tetragonal Sc4La2Si3O2 [I4/mmm, no. 139] by r2SCAN => volume-normalised absorption cross-section of a small spherical particle in water over 400–700 nm 15 μm²/μm³, volume-normalised absorption cross-section of a small spherical particle in water over 700–1350 nm 6.2 μm²/μm³
tetragonal Ga3Ni12Mg [P4/mmm, no. 123] by r2SCAN => NN Ni–Ga separation 2.49 Å, first-neighbor distance r(Ni–Ni) 2.49 Å, NN Mg–Ni separation 2.52 Å
zircon-type ScPO4 [I4_1/amd, no. 141], electron trapped by its own lattice distortion by r2SCAN => self-trapping energy E_ST 0.70 eV, E_c − E_t 1.55 eV, distortion energy E_dist 0.85 eV, barrier height for site-to-site hopping 0.23 eV
In2WO6 [P212121] by r²SCAN shifted to the HSE06 gap => direct absorption onset at α = 1 μm⁻¹ 4.37 eV, calculated excess of the optical onset over the energy gap 0.16 eV, direct absorption onset at α = 10 μm⁻¹ 4.60 eV, direct absorption coefficient at 589 nm 0.00 per μm, ideal PCE at 0.5 μm absorber thickness (direct transitions only) 0.0 %
rhombohedral PuCe3Na4S8 [R-3m, no. 166] by r2SCAN => electron effective mass m_n* (density of states) 16 mₑ, conduction-band effective DOS at 300 K 1.6e+21 per cm³, CB1–CB2 separation within the CBM spin channel 0.05 eV, DOS effective mass m*_DOS (holes) 18 mₑ, N_v at 300 K 1.9e+21 per cm³, VB1–VB2 splitting in the spin channel of the VBM 0.02 eV
tetragonal GaAuNi2 [P4/mmm, no. 123] by r2SCAN => Fermi-level DOS including spin-orbit effects 0.31 per eV per atom
monoclinic Al2Ca4Si2O11 [C2, no. 5], temp. 600 K by r2SCAN => phonon frequency below which 50% of the heat is carried for a grain size of 100 nm 110 cm⁻¹, phonon frequency below which 90% of the heat is carried for a grain size of 100 nm 521 cm⁻¹
HfZrO4 [Pc], Sc on Hf's site next to Ta on Hf's site, an ordered alloy by HSE06 (remark: some electrons of Sc_Hf–Ta_Hf(-4) may be the host's own) => defect magnetic moment μ in the q = -4 state 0 Bohr magnetons
CsPuSnTe3 [P21/m] by r²SCAN+rVV10 => distance to the convex hull 11 meV per atom, E_coh per atom 3.64 eV atom⁻¹, ρ_calc 5.89 g/cm³, heat of formation with spin-orbit effects included -1.039 eV atom⁻¹
tetragonal Ni12CrSb3 [P4/mmm, no. 123] by r2SCAN => magnetic moment at the Cr site 2.65 Bohr magnetons
cubic Rh7Sc4Ge6 [Im-3m, no. 229] by r2SCAN => resistivity temperature coefficient α at 300 K 0.37 % per K, electrical resistivity at 77 K 5.8 μΩ-cm, 300 K resistivity of a 8 nm line along the most conductive of the three axes 64 μΩ-cm, current-weighted average electron MFP ⟨ℓ⟩ at 300 K 5.5 nm, τ_Drude (300 K) 14 fs, electron thermal conductivity k_e at 300 K (WF law) 17 W/(m·K)
tetragonal Sn4AgRh [I4/mcm, no. 140] by r2SCAN => free-carrier plasma frequency 3.29 eV, root-mean-square Fermi velocity 5.38 ×10⁵ m/s, resistivity–mean free path product (ρλ) 26.4 ×10⁻¹⁶ Ω m², lowest Drude plasma frequency 2.75 eV, largest intraband plasma frequency 4.18 eV, ρ × λ (best axis) 17.9 ×10⁻¹⁶ Ω m²
orthorhombic Sr5B3O9Br [C222_1, no. 20] by r2SCAN => elastic tensor component C44 27.9 GPa, elastic tensor component C55 9.1 GPa, elastic tensor component C66 29.6 GPa
hexagonal Pd2SrGe [P6_3/mmc, no. 194] by r2SCAN => average volume per atom 21.8 Å3/atom
tetragonal SnAg4Sr2Ge3 [P-4m2, no. 115] by r2SCAN => NN Ag–Ge separation 2.56 Å, NN Ag–Sn separation 2.78 Å, NN Sr–Ge separation 3.39 Å
tetragonal Ga3ZnRh4La2 [P-4m2, no. 115] by r2SCAN => D(E_F) 0.45 per eV per atom
orthorhombic LaCmZr2O7 [Imma, no. 74] by r2SCAN => distance to the convex hull 0.0 meV per atom, E_coh per atom 7.27 eV atom⁻¹, ρ_calc 7.29 g/cm³, M_tot 0.00 μB per formula unit, heat of formation with spin-orbit effects included -3.723 eV atom⁻¹
Ca3Pt7Si2 [R-3m] by r2SCAN (remark: metallic, and in good metals electrons carry most of the heat) => ratio of bulk modulus to shear modulus 2.33, longitudinal wave speed c_L 4.36 km s⁻¹, transverse acoustic velocity 2.28 km s⁻¹, v_m 2.55 km s⁻¹, Debye temperature 289 K, minimum phonon thermal conductivity 0.72 W/(m·K)
cubic InAg3 [Fm-3m, no. 225] by r2SCAN => ρ_calc 9.90 g/cm³, E_coh per atom 2.79 eV atom⁻¹, Fermi-level density of states 0.257 per eV per atom
orthorhombic PtRu2Ni [Pmma, no. 51] by r2SCAN => calculated band gap with SOC 0.00 eV
RbNaTl2Br8 [I-4] by r²SCAN+SOC => spin splitting ΔE_VB 0.00 meV, conduction band spin-splitting energy 0.00 meV
monoclinic AuNb4 [C2/m, no. 12], (001) slab, film 10.8 angstroms in thickness by PBEsol => specific surface energy 2.41 J/m²
monoclinic NbTi5N6 [C2/m, no. 12] by r2SCAN => NN Ti–N separation 2.08 Å, NN Nb–N separation 2.18 Å
rock-salt GaTe [Fm-3m, no. 225], gold atom occupying a gallium lattice site, 1 out of 16 by PET-OMAD-S (machine-learned potential) => substitution energy 0.39 eV